Calculated properties

| Compound | Symmetry | System | Theory | Result |
|---|---|---|---|---|
| InAgSiS4 | I-4 | - | DFT-r2SCAN | maximum polar-mode LO frequency ω_LO 552 cm-1 |
| Ca4GeN4 | P-1 | - | DFT-r2SCAN | electron effective mass m* 0.38 m_e |
| RbSmP4O12 | C2/c | at 300 K | DFT-r2SCAN | cubic anharmonicity of the forces at classical thermal amplitudes as a percentage of the harmonic term 13; 4ph percentage of the scattering rate of heat-carrying modes 16; wave-like tunneling share of κ_L in percent 25 |
| PtPb4 | Ccce | - | DFT-r2SCAN | density 12.23 g/cm^3; energy above the convex hull of competing phases -34 meV/atom; crystal binding energy relative to isolated atoms 3.56 eV/atom; density of states at the Fermi energy 0.38 per eV per atom |